| Formula | Space group | System | Theory | Upper cut-off frequency enclosing 50% of the integrated spectral thermal conductivity κ(ω) [cm⁻¹] | Upper cut-off frequency enclosing 90% of the integrated spectral thermal conductivity κ(ω) [cm⁻¹] |
|---|---|---|---|---|---|
| ordered Ga0.75Al0.25P | I-42m | evaluated at temperature T = 600 K | r2SCAN meta-GGA | 55 | 109 |
| Ca3HfZr2N6 | C2/m | evaluated at temperature T = 300 K | r2SCAN meta-GGA | 93 | 311 |
| RbNaS | P4/nmm | evaluated at temperature T = 300 K | r2SCAN+rVV10 | 39 | 158 |
| FeAl(BO3)2 | R-3 | at 300 K | r2SCAN+U | 135 | 336 |